Simulation summary

| crystal | symmetry | method | result |
|---|---|---|---|
| ordered Cd0.5Hg0.5Te | No. 160 | DFT-LDA | conventional cell volume (hexagonal axes) 395.0 Å³; number of atoms in the cell 12 |
| titanite-type CaSi2O5 | - | DFT-LDA | conventional cell volume (32 atoms) 312.3 Å³ |
| PbAgLa2 | No. 225 | SG4 | conventional cell volume 460.8 Å³; number of formula units Z 4; volume per atom 28.80 Å³ |
| KScSn2O6 | Amm2 | r²SCAN | conventional cell volume 265.6 Å³; number of formula units Z 2; volume per atom 13.28 Å³ |
| NbTiPb2O6 | No. 123 | r²SCAN | conventional cell volume (Z = 1) 128.1 Å³; volume per atom 12.81 Å³ |
| Al2Fe6N | No. 123 | MACE-MPA-0 (machine-learned potential) | conventional cell volume (Z = 1) 98.93 Å³ |
| MoHf3C3N | No. 38 | PET-MAD-S 1.6 (machine-learned potential) | conventional cell volume 187.3 Å³; number of formula units Z 2 |
| InHfMg2 | No. 123 | r²SCAN | conventional cell volume (Z = 1) 84.08 Å³ |